Compound & Space group & Case & Functional & Remark & Result \\
\hline
Ru4Ir4Co & I4/mmm & (100) surface, 8.0 Å film & vdW-DF2 & doubtful & work function 5.1 eV \\
Sc$_5$CBi$_2$Sb & #123 & - & r2SCAN & - & interband ε2 (0.5 eV) 32; interband ε2 (0.75 eV) 22; interband ε2 (1 eV) 18; interband ε2 (1.25 eV) 13; interband ε2 (1.5 eV) 12; interband ε2 (2 eV) 12 \\